First-principles data

DFT-LDA predicts that tetragonal Zr2PtCo3Si4 (No. 115) (remark: doubtful: it includes the strain energy of another functional's geometry) has an enthalpy of formation of -0.93 eV per atom.